At the DFT (PBEsol) level, Ba2ReNiO6 (No. 225) shows a unit-cell volume of 512.8 Å³ and a number of formula units Z of 4.